DFT results

Task: estimate the r2SCAN+rVV10 result for magnesium aluminum telluride (MgAl₂Te₄) [R-3m].
Answer: magnetic moment 0.00 μB/formula unit

Task: estimate the r2SCAN result for strontium titanium tin oxide (SrTi₂SnO₆) [R3m].
Answer: magnetic moment per formula unit 0.00 μB

Task: estimate the r2SCAN+rVV10 result for CrVO₂(OH)₂ [Pmn2₁].
Answer: total spin moment 5.00 μB per formula unit

Task: estimate the optB88-vdW result for MgFeRh4Al2 [P4/mmm].
Answer: total magnetic moment 4.34 μB per formula unit

Q: What does r2SCAN give for the Ca-Zn compound CaZn [Cmcm]?
A: The total spin moment per formula unit is 0.00 μB.

Q: What does PBE+U give for cesium iron molybdenum oxide (CsFeMo₂O₈) [P-3m1] (remark: other calculations of this phase find no net moment)?
A: The magnetic moment is 5.00 μB/formula unit.

Q: What does HSE06 give for the U-Ga compound UGa [P-6m2] (remark: doubtful; another spin order may be lower)?
A: The net magnetic moment is 2.17 μB/formula unit.

Q: What does r2SCAN+U+rVV10 give for GaV(OH)₆ [P1] (remark: the magnetic order is undecided)?
A: The net moment per formula unit is 2.00 μB.

Task: estimate the LAK result for ferrous metasilicate [Pbca] (remark: in its own antiferromagnetic order).
Answer: total magnetic moment 0.00 μB per formula unit

Q: What does r2SCAN give for sodium calcium zirconium nitride (Na₉CaZr₂₄N₃₆) [P2]?
A: The magnetic moment per formula unit is 0.00 μB.

Q: What does r2SCAN give for Ba2CrMn2P2O2 [P4/mmm]?
A: The net magnetic moment is 0.00 μB per formula unit.

Task: estimate the r2SCAN-L result for Mo2Co3Cu [P-6m2] (remark: another spin order may be lower).
Answer: net moment per formula unit 3.08 μB